Computed values

Within r2SCAN, IrBaTe2 [P4/nmm] is found to have a conventional cell volume of 243.8 Å³ and a number of formula units Z of 2.

Within PBEsol, LuCa5Ge3 [Imm2] is found to have a volume of the conventional unit cell (18 atoms) of 516.8 Å³.

LaEuPd6Au4 [Immm] was studied in HISS, where its cell volume V (Z = 2) equals 471.7 Å³ and its volume per atom equals 19.65 Å³.

YIn3Sc2Sb6 [P3m1] was studied in MACE-MPA-0 (machine-learned potential), where its unit cell volume equals 335.9 Å³ and its number of formula units Z equals 1.

Within r2SCAN+rVV10, BiCaO2I [P21/m] is found to have a unit-cell volume of 226.5 Å³, a number of atoms in the cell of 10 and a volume per atom of 22.65 Å³.

MoVN2 [P-6m2] was studied in PBEsol, where its conventional cell volume equals 36.65 Å³ and its number of atoms in the cell equals 4.

Rh5Cr [Cmmm] was studied in MACE-MPA-0 (machine-learned potential), where its unit cell volume (12 atoms) equals 167.1 Å³ and its volume per atom equals 13.92 Å³.

MoNbZr [P3m1] was studied in r2SCAN, where its unit-cell volume equals 55.60 Å³, its number of formula units Z equals 1 and its volume per atom equals 18.53 Å³.

Within r2SCAN, In3Te2S2 [P-1] is found to have a unit cell volume of 187.7 Å³, a number of formula units Z of 1 and a volume per atom of 26.81 Å³.

Within PET-OMat-S (machine-learned potential), FeTiAs [P-62m] is found to have a unit-cell volume of 122.5 Å³, a number of atoms in the cell of 9 and a volume per atom of 13.61 Å³.

Ti4PtBi2 [I4/mcm] was studied in r2SCAN, where its cell volume V equals 577.9 Å³ and its number of atoms in the cell equals 28.

TiIn2MgN4 [P-6m2] was studied in PBE, where its unit-cell volume (8 atoms) equals 108.7 Å³ and its volume per atom equals 13.59 Å³.

AuBa [P63/mmc] was studied in PET-OMAD-S (machine-learned potential), where its volume of the unit cell equals 133.2 Å³ and its number of atoms in the cell equals 4.

Within LDA, HfZrSn2S8 [P3m1] is found to have a cell volume V of 257.5 Å³ and a number of atoms in the cell of 12.

Mo2W2Ta [R-3m] was studied in r2SCAN+SOC, where its unit cell volume (hexagonal axes) equals 242.4 Å³, its number of formula units Z equals 3 and its volume per atom equals 16.16 Å³.

InGe [F-43m] was studied in r2SCAN+rVV10, where its unit cell volume equals 229.1 Å³ and its number of formula units Z equals 4.